| crystal | symmetry | theory | remark | result |
|---|---|---|---|---|
| AsCuTe | Pnma, #62 | r2SCAN | - | unit cell volume (12 atoms) 296.5 Å³; volume per atom 24.71 Å³ |
| As₂C₂HfW₃ | P3m1, #156 | PBEsol | - | unit cell volume 109.9 Å³; number of formula units Z 1 |
| Al₂Ge₂Y | P-3m1, #164 | r2SCAN | - | unit cell volume 103.5 Å³; number of atoms in the cell 5 |
| Co₂GeSiTa₂ | Pm, #6 | r2SCAN | - | unit cell volume (6 atoms) 84.91 Å³ |
| As₂Mn₂Pb | P-3m1, #164 | r2SCAN+rVV10 | - | unit cell volume 112.0 Å³; number of formula units Z 1 |
| B₁₆CsHf₁₂Sb₈ | P-3m1, #164 | r2SCAN+rVV10 | - | unit cell volume 644.9 Å³; number of atoms in the cell 37 |
| yttrium hexaboride | Pm-3m, #221 | r2SCAN | - | unit cell volume 68.39 Å³; number of atoms in the cell 7; volume per atom 9.770 Å³ |
| FeCo3 | Pm-3m | revPBE | - | unit cell volume 45.52 Å³; number of atoms in the cell 4 |
| AlRu₃ | Pm-3n, #223 | PBEsol | - | unit cell volume 109.9 Å³; number of formula units Z 2 |
| BaCdOSe | Cmcm, #63 | PBE | - | unit cell volume 383.1 Å³; number of atoms in the cell 16; volume per atom 23.94 Å³ |
| Fe7Mn3 | P3m1 | PET-OMat-S (machine-learned potential) | - | unit cell volume 102.4 Å³; number of atoms in the cell 10 |
| hcp magnesium metal | - | SevenNet-l3i5 (machine-learned potential) | - | unit cell volume 45.83 Å³; number of atoms in the cell 2 |
| WMoO6 | P21/m | r2SCAN+rVV10 | - | unit cell volume 196.6 Å³; number of atoms in the cell 16; volume per atom 12.29 Å³ |
| Pt₂ScZn₃ | P6/mmm, #191 | r2SCAN | - | unit cell volume (6 atoms) 96.66 Å³; volume per atom 16.11 Å³ |
| Al₃As₆Ga₄InP₂ | Cm, #8 | PBEsol | - | unit cell volume 728.2 Å³; number of atoms in the cell 32 |
| Al₂CoCrPt₂Ti₂ | Pmmm, #47 | PET-OMat-S (machine-learned potential) | - | unit cell volume 113.1 Å³; number of formula units Z 1 |
| tribarium tungstate | P2₁/c, #14 | r2SCANh | - | unit cell volume 337.4 Å³; number of atoms in the cell 20 |
| NiPdPt₁₀ | Cm, #8 | MACE-MPA-0 (machine-learned potential) | - | unit cell volume (24 atoms) 370.7 Å³ |
| F₂₀MgMo₃ | P-1, #2 | r2SCAN+U+rVV10 | - | unit cell volume 314.9 Å³; number of formula units Z 1 |
| rock-salt strontium sulphide | Fm-3m, #225 | r2SCAN+D3 | - | unit cell volume 217.1 Å³; number of formula units Z 4; volume per atom 27.14 Å³ |
| Co5PtNi4 | P3m1 | PET-OMat-S (machine-learned potential) | - | unit cell volume 115.0 Å³; number of formula units Z 1 |
| half-Heusler hafnium nickel tin | - | r2SCAN+rVV10 | - | unit cell volume 222.1 Å³; number of atoms in the cell 12 |
| GaN | Fmm2 | LDA | doubtful: it relaxed to a cell whose proportions differ from the given one's by over 8% | unit cell volume (Z = 4) 102.9 Å³ |
| InMg₉Sn₂ | P4/mmm, #123 | r2SCAN | - | unit cell volume 264.5 Å³; number of atoms in the cell 12 |
| BNTi₃ | P2₁/m, #11 | r2SCAN | - | unit cell volume (Z = 4) 234.8 Å³ |
| Al₂C₂Sr | P-3m1, #164 | LDA | - | unit cell volume (Z = 1) 68.23 Å³ |
| AgCoGe₂Sn | Pmmn, #59 | r2SCAN | - | unit cell volume 710.4 Å³; number of atoms in the cell 40 |
| Ti2CuAl | P4/mmm | PBE | - | unit cell volume 60.91 Å³; number of formula units Z 1; volume per atom 15.23 Å³ |
| ordered Ta₀.₅Nb₀.₅Si | R-3m, #166 | r2SCAN | - | unit cell volume (hexagonal axes) 203.0 Å³; number of atoms in the cell 12 |
| La2AsTe | Pmmn | HSE06 | - | unit cell volume 252.8 Å³; number of atoms in the cell 8; volume per atom 31.61 Å³ |
| Ca₄SnTe₅ | P4/nmm, #129 | r2SCAN+rVV10 | - | unit cell volume 639.6 Å³; number of atoms in the cell 20 |
| AuBiLi₂ | F-43m, #216 | r2SCAN | - | unit cell volume 306.4 Å³; number of atoms in the cell 16; volume per atom 19.15 Å³ |